Computed values

With r²SCAN+U, we obtain for K3PuBr6 (space group R-3) a unit cell volume (hexagonal axes, 60 atoms) of 2438 Å³.
Calculations on CaNi$_2$Cu$_3$ (space group #191) with r²SCAN yield a unit cell volume of 84.06 Å³, a number of formula units Z of 1 and a volume per atom of 14.01 Å³.
Calculations on CsKCd2Cl4Br2 (space group I4/mmm) with B3LYP yield a unit cell volume (20 atoms) of 641.2 Å³.
Calculations on HfSnS$_4$ (space group #164) with r²SCAN+rVV10 yield a unit cell volume (6 atoms) of 135.7 Å³.
With r²SCAN, we obtain for SrCuAl$_3$ (space group #107) a unit cell volume of 202.3 Å³ and a number of atoms in the cell of 10.
Calculations on Ag₃CeBi₂ (space group P3̄m1) with r²SCAN yield a unit cell volume of 150.1 Å³, a number of atoms in the cell of 6 and a volume per atom of 25.02 Å³.
Calculations on LiAg (space group #141) with WC yield a unit cell volume (8 atoms) of 125.2 Å³ and a volume per atom of 15.65 Å³.
Calculations on ZrPtGe (space group #216) with PBEsol yield a unit cell volume of 230.7 Å³ and a number of atoms in the cell of 12.